Formula  Symmetry  Theory  a-axis lattice thermal conductivity at 300 K (r2SCAN, phonon BTE) [W/(m K)]  κ_lat,b (300 K, BTE, r2SCAN) [W/(m K)]  r2SCAN BTE lattice thermal conductivity along c at 300 K [W/(m K)]  Phonon mean free path at 50% cumulative lattice thermal conductivity at 300 K (BTE, r2SCAN) [nm]  κ_L (avg., isotopically pure, 300 K, r2SCAN-BTE) [W/(m K)]  Four-phonon contribution to the total scattering rate of heat-carrying phonons at 300 K (BTE, r2SCAN) [%]
MgCdGe2P4  I-4  r2SCAN+rVV10  13.90  13.90  12.83  291.1  14.21  9.0